Computed values

When Cs1 I1 O3 (cubic, Pm-3m) is measured, the formation enthalpy is -547 kJ/mol. According to LDA, Cs1 I1 O3 (space group R3m, rhombohedral) has an enthalpy of formation of -1.35 eV atom⁻¹.

According to PBEsol, Li2CdGeS2Se2 (space group C2) has an enthalpy of formation of -0.80 eV atom⁻¹.

At the r2SCAN level, Cu1 P1 Pt1 S2 (space group Cmc2_1, orthorhombic) shows an enthalpy of formation of -0.55 eV atom⁻¹.

At the r²SCAN+rVV10 level, Sc5SiTe5 (space group C2/m) shows an enthalpy of formation of -1.31 eV atom⁻¹.

At the r2SCAN level, Pd4Au5 (space group I4/mmm) shows an enthalpy of formation of -0.10 eV atom⁻¹.

At the r2SCAN level, Br1 F2 K1 O2 (space group Cmcm, orthorhombic) shows an enthalpy of formation of -1.15 eV atom⁻¹.

At the r2SCAN level, Mg6GaSn2 intermetallic (space group Immm, orthorhombic) shows an enthalpy of formation of -0.20 eV atom⁻¹.

At the HSE06 level, Ag1 As2 Ga2 In1 S2 (space group Pmm2, orthorhombic) shows an enthalpy of formation of -0.49 eV atom⁻¹.

Measurements on PbF2 (Fm-3m) find a formation enthalpy of -676.13 kJ/mol (beta). At the PBE0 level, PbF2 (lead fluoride) (space group Fm-3m, cubic) shows an enthalpy of formation of -2.42 eV atom⁻¹.

At the r²SCAN+D3(BJ) level, MgGa2SnO6 (magnesium gallium tin oxide) (space group P-3m1, trigonal) shows an enthalpy of formation of -2.13 eV atom⁻¹.

According to r²SCAN+U, Ni1 O6 Pb1 Te1 (space group P-31c, trigonal) has an enthalpy of formation of -1.08 eV atom⁻¹.

According to r2SCAN, Mg3 O6 Te1 (space group R3, rhombohedral) has an enthalpy of formation of -2.33 eV atom⁻¹.

According to r2SCAN, Hf6PdSn intermetallic (space group P3, trigonal) has an enthalpy of formation of -0.28 eV atom⁻¹.

At the r2SCAN level, Tm4Zn5Ge6 (space group Cmc21) shows an enthalpy of formation of -0.61 eV atom⁻¹.

According to AM05, PtNi2Al intermetallic (space group I-4m2, tetragonal) has an enthalpy of formation of -0.55 eV atom⁻¹.

According to PBEsol, Cd3 Cl3 Sb1 (space group Pm-3m, cubic) has an enthalpy of formation of -0.62 eV atom⁻¹.

At the r2SCAN level, YMg14Ga intermetallic (space group P-6m2, hexagonal) shows an enthalpy of formation of -0.01 eV atom⁻¹.

According to r²SCAN+D3(BJ), Mg6 S5 Te1 (space group Pm, monoclinic) (remark: doubtful: it includes the strain energy of another functional's geometry) has an enthalpy of formation of -1.56 eV atom⁻¹.

At the r2SCAN level, Ba3Pt2In intermetallic (space group P2_1/c, monoclinic) shows an enthalpy of formation of -0.75 eV atom⁻¹.

According to PBEsol, LaYNb2O8 (space group I-4) has an enthalpy of formation of -3.26 eV atom⁻¹.

At the r2SCAN level, K3PuO4(OH)2·2H2O (space group P2_1/c, monoclinic) shows an enthalpy of formation of -1.70 eV atom⁻¹.

At the PET-OMAD-S (machine-learned potential) level, NaIr3B (sodium iridium boride) (space group P6/mmm, hexagonal) shows an enthalpy of formation of 0.05 eV atom⁻¹.

At the AM05 level, Cu2 Ge1 S1 Se2 (space group Imm2, orthorhombic) (remark: doubtful: it includes the strain energy of another functional's geometry) shows an enthalpy of formation of -0.23 eV atom⁻¹.

According to PBEsol, V4Co2Ni3 intermetallic (space group Fmm2, orthorhombic) has an enthalpy of formation of -0.14 eV atom⁻¹.

At the PET-OMat-S (machine-learned potential) level, Rb2TlBr3 (rubidium thallium bromide) (space group Immm, orthorhombic) shows an enthalpy of formation of -1.58 eV atom⁻¹.

According to HSEsol, Ba8 H1 K7 Nb8 S32 (space group P1, triclinic) has an enthalpy of formation of -1.54 eV atom⁻¹.

According to mBEEF, Ge2 Ni2 Ru5 Si2 (space group P3m1, trigonal) (remark: doubtful: it includes the strain energy of another functional's geometry) has an enthalpy of formation of -0.26 eV atom⁻¹.

According to PET-OMat-S (machine-learned potential), MnCoSi (manganese cobalt silicide) (space group Pnma, orthorhombic) has an enthalpy of formation of -0.47 eV atom⁻¹.

According to r²SCAN+rVV10, Ge1 Se4 Sr2 (space group Ama2, orthorhombic) has an enthalpy of formation of -1.51 eV atom⁻¹.

According to r²SCAN+U, LiNpBr5 (lithium neptunium bromide) (space group C2/c, monoclinic) has an enthalpy of formation of -1.61 eV atom⁻¹.

At the r²SCAN+U level, Ge2 O5 Ti2 (space group P222_1, orthorhombic) shows an enthalpy of formation of -2.45 eV atom⁻¹.

At the r2SCAN level, SrY2S4 (strontium yttrium sulfide) (space group C2/m, monoclinic) shows an enthalpy of formation of -2.44 eV atom⁻¹.